DFT results

1. RbLiAg2Cl4 [I222]: r2SCAN+rVV10 heat of formation -1.42 eV atom⁻¹
2. ordered TiTa₀.₅Nb₀.₅Ge₂As₂ [I4mm, #107]: DFT (LDA) heat of formation -0.58 eV atom⁻¹
3. intermetallic Hf₂CoAl₈ [P4/mmm, #123]: DFT-r2SCAN heat of formation -0.43 eV atom⁻¹
4. HfMgO₅Si [C2/c, #15]: SevenNet-0+D3(BJ) (machine-learned potential) heat of formation -3.12 eV atom⁻¹